* orthorhombic In2SeBrCl3 (space group Fmm2, orthorhombic): MACE-MPA-0 (machine-learned potential) unit cell volume 933.2 Å³, number of formula units Z 4, volume per atom 33.33 Å³
* LaCoGa2 (space group Cmmm): r2SCAN volume of the conventional unit cell 319.4 Å³, number of formula units Z 4
* EuTa2O6 (space group P-31m): r2SCAN cell volume V 127.3 Å³, number of formula units Z 1
* tetragonal CdZn3Se4 (space group I-42m, tetragonal): PET-OMat-S (machine-learned potential) unit-cell volume 401.2 Å³, number of atoms in the cell 16
* InGaAl2P4 (space group P3m1): PBEsol unit cell volume 172.3 Å³, number of formula units Z 1
* SnSi8C (space group R3m): HSE06 volume of the unit cell (hexagonal axes, 30 atoms) 580.3 Å³
* hexagonal LiI (space group P63/mmc, hexagonal): r2SCAN+rVV10 unit-cell volume (4 atoms) 105.6 Å³
* rhombohedral Rb2YInI6 (space group R3, rhombohedral): r2SCAN+rVV10 cell volume V (hexagonal axes, 30 atoms) 1377 Å³
* cubic K2CuLaCl6 (space group Fm-3m, cubic): PBEsol volume of the conventional unit cell 1118 Å³, number of formula units Z 4
* CsSnBr3 (space group P4/mbm): r2SCAN+rVV10 conventional cell volume 380.1 Å³, number of formula units Z 2
* monoclinic CuAl2(SeO3)4 (space group P21/c, monoclinic): r2SCAN+rVV10 unit-cell volume (Z = 4) 990.3 Å³
* monoclinic TlBiGeS4 (space group P21/c, monoclinic): r2SCAN+rVV10 volume of the conventional unit cell 713.2 Å³, number of formula units Z 4
* alpha-Ta: PBE conventional cell volume 36.59 Å³, number of atoms in the cell 2, volume per atom 18.29 Å³
* orthorhombic Sr2Nb2O7 (space group Cmc21, orthorhombic): BLYP unit cell volume 649.4 Å³, number of formula units Z 4
* tetragonal Ni4Pd7Zn (space group P4/mmm, tetragonal): r2SCAN unit cell volume 161.5 Å³, number of atoms in the cell 12
* cubic GeS (space group Fm-3m, cubic): SCAN conventional cell volume (Z = 4) 156.1 Å³, volume per atom 19.51 Å³
* γ-CuBr: PBEsol unit cell volume 173.8 Å³, number of formula units Z 4
* rhombohedral MoSiC2 (space group R3m, rhombohedral): PET-MAD-S 1.6 (machine-learned potential) unit cell volume (hexagonal axes) 138.1 Å³, number of formula units Z 3
* trigonal RbAcCr2O8 (space group P-3m1, trigonal): r2SCAN cell volume V 246.0 Å³, number of formula units Z 1
* hexagonal ZrTiC2 (space group P-6m2, hexagonal): PBE unit cell volume 46.02 Å³, number of formula units Z 1, volume per atom 11.50 Å³
* orthorhombic HfNbGe4 (space group F222, orthorhombic): PET-OMat-S (machine-learned potential) volume of the unit cell 412.2 Å³, number of atoms in the cell 24
* tetragonal InGa2Sb3 (space group I-4m2, tetragonal): PBEsol volume of the conventional unit cell (Z = 2) 366.5 Å³
* trigonal MgPbSnSe3 (space group P3m1, trigonal): r2SCAN volume of the unit cell 155.2 Å³, number of formula units Z 1
* hexagonal HfFeB (space group P-62m, hexagonal): MACE-MPA-0 (machine-learned potential) volume of the conventional unit cell (Z = 3) 105.9 Å³